Task: estimate the r²SCAN+rVV10 result for Cs2MgU2S6 (space group C2/m).
Answer: Mg quadrupolar coupling constant C_Q (absolute value) 1.74 MHz and highest Mg NQR frequency 0.489 MHz

Q: What does r²SCAN give for CaMg₂Al₉ (space group R3̄m, rhombohedral)?
A: The Mg quadrupolar coupling constant C_Q (absolute value) is 0.421 MHz and the highest Mg NQR frequency is 0.126 MHz.